Simulation summary

La2Rh4IrB4 in No. 69 / r²SCAN / unscreened Drude plasma frequency ħω_p 2.76 eV / minimum principal-axis bare plasma energy ħω_p,min 1.86 eV / lowest-energy plasmon 13.03 eV / αs (opaque sample) 48 % / luminous transmittance of a 10 nm thick film 24 % / spectral width of the indefinite-permittivity range 0.00 eV